Simulation summary

## Zn3Al2SeS5 (space group R3, #146)
r²SCAN results
remark: signs depend on the cell's orientation
second-order non-linear optical coefficient d31: -3.74 pm/V
second-order non-linear optical coefficient d33: 2.93 pm/V
second-order non-linear optical coefficient d11: -2.07 pm/V
second-order non-linear optical coefficient d22: -0.08 pm/V

## beta-AgVO3 (space group Cm)
r²SCAN results
remark: signs depend on the cell's orientation
second-order non-linear optical coefficient d33: 6.94 pm/V
second-order non-linear optical coefficient d32: -5.37 pm/V
second-order non-linear optical coefficient d11: 2.48 pm/V
second-order non-linear optical coefficient d31: 1.29 pm/V
second-order non-linear optical coefficient d13: 0.75 pm/V
second-order non-linear optical coefficient d12: -0.74 pm/V

## Na2UTeO7 (space group Ama2, #40)
r²SCAN results
remark: signs depend on the cell's orientation
second-order non-linear optical coefficient d31: 1.82 pm/V
second-order non-linear optical coefficient d32: -1.12 pm/V
second-order non-linear optical coefficient d33: 0.04 pm/V

## TeSe2 (space group C2, #5)
r²SCAN results
remark: signs depend on the cell's orientation
second-order non-linear optical coefficient d22: 384 pm/V
second-order non-linear optical coefficient d16: -321 pm/V
second-order non-linear optical coefficient d14: -77.5 pm/V
second-order non-linear optical coefficient d23: 29.9 pm/V

## ZrSnGe2O7 (space group C2, #5)
r²SCAN results
remark: signs depend on the cell's orientation
second-order non-linear optical coefficient d22: 7.00 pm/V
second-order non-linear optical coefficient d23: 1.50 pm/V
second-order non-linear optical coefficient d16: -1.48 pm/V
second-order non-linear optical coefficient d14: -1.00 pm/V

## Se2S (space group P1, #1)
r²SCAN results
remark: signs depend on the cell's orientation
second-order non-linear optical coefficient d23: 1.28 pm/V
second-order non-linear optical coefficient d13: -0.99 pm/V
second-order non-linear optical coefficient d31: 0.71 pm/V
second-order non-linear optical coefficient d12: -0.35 pm/V

## Ba3Sr4(BO3)3F5 (space group P63mc)
r²SCAN results
remark: signs depend on the cell's orientation
second-order non-linear optical coefficient d31: -0.29 pm/V
second-order non-linear optical coefficient d33: 0.07 pm/V

## LaAgNb2O7 (space group I-4m2, #119)
r²SCAN results
remark: signs depend on the cell's orientation
second-order non-linear optical coefficient d31: -2.59 pm/V